DFT results

* Y2VCo16 (R3m, #160): r2SCAN Y 4d orbital occupancy per atom 2.4, normalized first moment of the occupied Y 4d projected density of states about EF -2.76 eV, V 3d orbital occupancy per atom 3.9, normalized first moment of the occupied V 3d projected density of states about EF -2.57 eV, Co 3d orbital occupancy per atom 7.8, normalized first moment of the occupied Co 3d projected density of states about EF -2.85 eV